Q: What does hybrid DFT (HSE06) give for monoclinic Ag2TeI6 in C2?
A: The calculated band gap is 2.03 eV.

Task: estimate the DFT (r2SCAN) result for α-titanium ((0001)-plane biaxial strain: +1.6%).
Answer: ρ0λ within the basal plane 12.34 10⁻¹⁶ Ω m², (ρλ)_c 10.99 10⁻¹⁶ Ω m², E(ε) − E(0) 5.862 meV atom⁻¹ and mean in-plane normal stress in the tension-positive convention 3.296 GPa